Computed values

Within r²SCAN+rVV10, a neutral Te vacancy in PtTe2 (P-3m1) (Te-rich) is found to have a defect formation enthalpy ΔHf of 1.84 eV.
Within r²SCAN+U, orthorhombic Pu2ClF6 (Immm, #71) is found to have an energy width ΔE of the hyperbolic window of 0.52 eV and an average interband dielectric loss factor ε″ over the 800–2500 nm band of 0.04.
rhombohedral Al2B3P4As (R3m, #160) (-2% (0001) biaxial strain) was studied in SevenNet-l3i5 (machine-learned potential), where its E_strain equals 7.399 meV/atom and its average in-plane stress (tensile positive) equals -4.064 GPa.
Within r²SCAN+U, rhombohedral Ga2AlCrO6 (R3, #146) is found to have an electron DOS mass mde of 3.7 m0, a NC (300 K) of 1.8e+20 per cm³, a spacing of the two lowest conduction bands in the spin channel of the CBM of 0.11 eV, a hole effective mass of 7.1 m0, an effective hole mass for density of states calculations of 8.6 m0 and an effective valence band density of states (300 K) of 6.4e+20 per cm³.
Within DFT (r2SCAN), La3WC3 (Cmcm) is found to have a C11 of 152 GPa, a C12 of 70.2 GPa, a C13 of 57.6 GPa, a C22 of 140 GPa, a C23 of 53.9 GPa and a C33 of 198 GPa.
Within HSE06+SOC, holes in BiInTe2 (R3m) is found to have a (S²σ/τ)_max at T = 600 K subject to abs(S) ≥ 100 μV/K of 39 ×10¹⁰ W/(m K² s) and a (S²σ/τ)_max at T = 900 K subject to abs(S) ≥ 100 μV/K of 77 ×10¹⁰ W/(m K² s).
Within DFT (r2SCAN), tetragonal Li2TeO4 (P4122, #91) is found to have a bulk modulus of 75 GPa.
Electrons in tetragonal NaAlSe2 (I4/mcm, #140) was studied in HSE06+SOC, where its S at carrier concentration 1e+18 cm⁻³ and T = 600 K equals -381 μV/K, its S at carrier concentration 1e+19 cm⁻³ and T = 600 K equals -193 μV/K and its S at carrier concentration 1e+20 cm⁻³ and T = 600 K equals -61 μV/K.